First-principles data

Compound & Symmetry & Case & Theory & Minimum optical phonon frequency ω$_{min}$ at the Γ point (imaginary modes negative) [cm-1] & α$_V$/3 (300 K) [×10⁻⁶ K⁻¹] & Mode-averaged Grüneisen parameter at T = 300 K & C$_p$ at 300 K [J/(mol K)] & Entropy S at T = 298.15 K [J/(mol K)] \\
\hline
CrB-type PbBa & - & - & PET-OMAD-S (machine-learned potential) & 34.44 & 26.98 & 1.736 & 51.56 & 114.78 \\
cubic Cu$_3$Pt & #221 & 1.5 GPa & PET-OMAD-S (machine-learned potential) & 136.7 & 12.57 & 2.224 & 97.08 & 137.92 \\